DFT results

- CP2 [Pa-3]: PBE+D3(BJ) cell volume V 139.6 Å³, number of atoms in the cell 12
- WPd4 [R-3m]: r²SCAN conventional cell volume (hexagonal axes, Z = 3) 225.7 Å³, volume per atom 15.05 Å³
- V2NbFe [P4/mmm]: MACE-MPA-0 (machine-learned potential) volume of the unit cell 56.18 Å³, number of atoms in the cell 4
- InAl3O6 [Cm]: PBE volume of the unit cell 214.0 Å³, number of formula units Z 2
- In2PSb [Pmc21]: PBEsol unit-cell volume 237.8 Å³, number of formula units Z 2
- La2CuGa3 [Fmmm]: r²SCAN conventional cell volume 1115 Å³, number of formula units Z 8
- MgHg2Te3 [I-4m2]: r2SCAN+D3(BJ) cell volume V (Z = 2) 411.2 Å³
- Sc5SbTe4 [R-3m]: r2SCAN+rVV10 unit cell volume (hexagonal axes, 30 atoms) 761.7 Å³
- ZrRu4Si3 [P4/mmm]: LDA unit-cell volume (8 atoms) 106.0 Å³, volume per atom 13.24 Å³
- InI [Cmcm]: r²SCAN unit-cell volume (8 atoms) 303.2 Å³, volume per atom 37.90 Å³
- Y2Th5O13 [P1]: r²SCAN unit cell volume (Z = 1) 299.6 Å³, volume per atom 14.98 Å³
- TaGaCo2 [I4/mmm]: r²SCAN cell volume V (8 atoms) 103.3 Å³
- SnMoTe4 [Pmmn]: LDA unit cell volume (Z = 2) 334.9 Å³
- Cs4BiCl [I4_1/a]: PBE unit cell volume 1505 Å³, number of atoms in the cell 24, volume per atom 62.70 Å³
- Y2RuSi2 [P4/mbm]: r²SCAN unit cell volume 191.4 Å³, number of atoms in the cell 10, volume per atom 19.14 Å³
- Pd4SeO3 [I-42m]: MACE-MPA-0 (machine-learned potential) volume of the conventional unit cell (Z = 2) 238.5 Å³, volume per atom 14.91 Å³
- FePtMnNi [Pmmm]: PBE volume of the unit cell (4 atoms) 52.44 Å³
- CsBH4 [F-43m]: r²SCAN volume of the conventional unit cell (24 atoms) 394.8 Å³
- TiCoZn [Cmcm]: r2SCAN+rVV10 unit cell volume 157.3 Å³, number of formula units Z 4
- m-ZrO2: r²SCAN unit cell volume 141.8 Å³, number of formula units Z 4, volume per atom 11.82 Å³
- Ag8P [I4/mmm]: r²SCAN unit-cell volume 307.9 Å³, number of atoms in the cell 18
- RbYOSe [Pmm2]: PBEsol unit cell volume 117.9 Å³, number of formula units Z 1
- W2Rh2CuAl3 [P4mm]: LAK volume of the conventional unit cell 118.1 Å³, number of atoms in the cell 8
- Mn2Co2PdPt5Ni6 [Fmm2]: r²SCAN cell volume V 830.1 Å³, number of formula units Z 4